1. Ca3IrCu (Pmmn): r²SCAN total DOS at the Fermi energy calculated with SOC 0.31 per eV per atom, cohesive energy including spin-orbit coupling 3.53 eV/atom
2. Ga4AuLa5 (P4/mmm): r²SCAN total DOS at the Fermi energy calculated with SOC 0.67 per eV per atom
3. BaRh2GaSn (I4mm): r²SCAN total DOS at the Fermi energy calculated with SOC 0.38 per eV per atom
4. Y6Sb3As2Te (C2/m): r2SCAN+rVV10 total DOS at the Fermi energy calculated with SOC 0.18 per eV per atom
5. ScLaTe3 (Pnma): r2SCAN+rVV10 total DOS at the Fermi energy calculated with SOC 0.03 per eV per atom
6. Co5V2Ta (I4/mmm): r²SCAN total DOS at the Fermi energy calculated with SOC 0.74 per eV per atom, cohesive energy including spin-orbit coupling 5.07 eV/atom
7. Sn2La5Se2 (Cmce): r2SCAN+rVV10 total DOS at the Fermi energy calculated with SOC 0.65 per eV per atom
8. ScNiSn (P-62m): r²SCAN total DOS at the Fermi energy calculated with SOC 0.29 per eV per atom
9. Sn6Co4Hf (I-42m): r²SCAN total DOS at the Fermi energy calculated with SOC 0.48 per eV per atom
10. Rb2GaI6O18 (R-3): r²SCAN total DOS at the Fermi energy calculated with SOC 0.30 per eV per atom
11. NiPt4Ag (P4/mmm): r²SCAN total DOS at the Fermi energy calculated with SOC 0.71 per eV per atom
12. Zn3Pt (Pmmn): r²SCAN total DOS at the Fermi energy calculated with SOC 0.26 per eV per atom, cohesive energy including spin-orbit coupling 2.80 eV/atom
13. NiCo4Hf (F-43m): r²SCAN total DOS at the Fermi energy calculated with SOC 1.14 per eV per atom, cohesive energy including spin-orbit coupling 4.98 eV/atom
14. SnAuEr (P63mc): r²SCAN total DOS at the Fermi energy calculated with SOC 0.11 per eV per atom
15. Tm2Te5 (Cmcm): r2SCAN+rVV10 total DOS at the Fermi energy calculated with SOC 0.16 per eV per atom
16. BiAu2Ag2 (C2/m): r²SCAN total DOS at the Fermi energy calculated with SOC 0.24 per eV per atom
17. CaLaAuSe3 (P21/m): r2SCAN+rVV10 total DOS at the Fermi energy calculated with SOC 0.005 per eV per atom
18. CeTlK2S4 (P2/m): r2SCAN+rVV10 total DOS at the Fermi energy calculated with SOC 0.75 per eV per atom
19. Ti3PtTe6 (R-3): r²SCAN total DOS at the Fermi energy calculated with SOC 0.51 per eV per atom
20. U3MnLi4Se8 (R-3m): r²SCAN total DOS at the Fermi energy calculated with SOC 0.21 per eV per atom
21. IrRhNbTa (I-4m2): r²SCAN total DOS at the Fermi energy calculated with SOC 0.68 per eV per atom, cohesive energy including spin-orbit coupling 6.94 eV/atom
22. Sn2Cu2Ce (P4/nmm): r²SCAN total DOS at the Fermi energy calculated with SOC 0.41 per eV per atom
23. ZnAgPtMg (F-43m): r²SCAN total DOS at the Fermi energy calculated with SOC 0.30 per eV per atom
24. Hf2CAs (R3m): r²SCAN total DOS at the Fermi energy calculated with SOC 0.47 per eV per atom
25. HfZr2Co2 (P4/mbm): r²SCAN total DOS at the Fermi energy calculated with SOC 1.09 per eV per atom, cohesive energy including spin-orbit coupling 5.43 eV/atom
26. AuNdAs2 (Pnma): r²SCAN total DOS at the Fermi energy calculated with SOC 0.12 per eV per atom
27. Ni3Pt4B2 (C2/m): r²SCAN total DOS at the Fermi energy calculated with SOC 0.54 per eV per atom, cohesive energy including spin-orbit coupling 5.30 eV/atom
28. Zn2Au2Zr (Cmcm): r²SCAN total DOS at the Fermi energy calculated with SOC 0.31 per eV per atom
29. IrFeMnTa (F-43m): r²SCAN total DOS at the Fermi energy calculated with SOC 0.30 per eV per atom, cohesive energy including spin-orbit coupling 5.80 eV/atom
30. AlAu6Ag (P4/mmm): r²SCAN total DOS at the Fermi energy calculated with SOC 0.31 per eV per atom
31. Au3Tm (Pmmn): r²SCAN total DOS at the Fermi energy calculated with SOC 0.33 per eV per atom
32. Sn2PdMg2 (C2/m): r²SCAN total DOS at the Fermi energy calculated with SOC 0.26 per eV per atom